Simulation summary

DFT (PBEsol) run on Ni4In3Sn2Sb [P3m1] finished: unit cell volume = 183.2 Å³, number of formula units Z = 1
DFT (r2SCAN) run on Zn2SeTe [Pmm2] finished: cell volume = 306.8 Å³, number of atoms in the cell = 12
DFT (r2SCAN) run on TiRuO4 [Cmmm] finished: unit cell volume = 126.6 Å³, number of atoms in the cell = 12
r2SCAN+rVV10 run on FrBaPSe4 [P21/m] finished: unit cell volume (14 atoms) = 465.1 Å³, volume per atom = 33.22 Å³
DFT (PBEsol) run on L12 PdCu3 [Pm-3m] finished: unit cell volume (4 atoms) = 48.77 Å³
DFT (r2SCAN) run on ZrTi2Nb [P4/mmm] finished: unit-cell volume = 77.24 Å³, number of atoms in the cell = 4
HISS+SOC run on In6AlGaPtO8 [F-43m] finished: cell volume = 974.9 Å³, number of formula units Z = 4, volume per atom = 14.34 Å³
SevenNet-l3i5 (machine-learned potential) run on Zr6NiIn2 [P-62m] finished: volume of the unit cell (Z = 1) = 196.4 Å³
hybrid DFT (HSE06) run on Ba2In6Cd [P-3m1] finished: conventional cell volume (Z = 1) = 268.7 Å³
PET-OMat-S+D3(BJ) (machine-learned potential) run on C5H9NO3S [P1] finished: unit cell volume (Z = 1) = 171.9 Å³, volume per atom = 9.050 Å³
DFT (r2SCAN) run on Mg5InSi [P4/mmm] finished: conventional cell volume = 151.9 Å³, number of formula units Z = 1
vdW-DF-cx run on ReNBr2 [Imm2] finished: conventional cell volume (Z = 2) = 172.7 Å³